Simulation summary

[a search for surface states (r²SCAN)] antiperovskite Ca₃PN (space group Pnma) (remark: may differ on a face or cut of like energy): computed total in-gap energy width of surface states = 0.83 eV, computed extension of filled surface states into the gap from the valence band edge = 0.00 eV, computed energy depth to which empty surface states extend into the bandgap = 0.83 eV